{"compound": "tetragonal CSe2 (carbon diselenide)", "space_group": "#136", "system": "started as P41212", "method": "rVV10", "total-energy difference E − E_P42/mnm [meV/atom]": -6.01}